Calculated properties

Task: estimate the r2SCAN result for Ag₂PtLa in Cmcm.
Answer: permittivity at 633 nm (ε1) -1.6 and permittivity at 633 nm (ε2) 18

Q: What does r2SCAN give for Ni₉NbY₂ in P4/mmm?
A: The permittivity at 633 nm (ε1) is 5.4 and the permittivity at 633 nm (ε2) is 38.

Q: What does r2SCAN give for Yb2CuGe6 in Amm2?
A: The permittivity at 633 nm (ε1) is -8.6 and the permittivity at 633 nm (ε2) is 21.

Task: estimate the r2SCAN result for Mg6PdIn2 in P-62m.
Answer: permittivity at 633 nm (ε1) -25 and permittivity at 633 nm (ε2) 22